Computed values

[r²SCAN+rVV10 shifted to the HSE06 gap] HSO₃F in P2₁2₁2₁, #19: refractive index extrapolated to infinite wavelength = 1.51, ε_∞ = 2.27, real refractive index (589 nm) = 1.51, Δn(λ → ∞) = 0.085, birefringence at a wavelength of 589 nm = 0.087, Abbe number V_d = 90
[r²SCAN] CeLaSe₂F₂ in P4mm, #99: formation energy = -3.29 eV per atom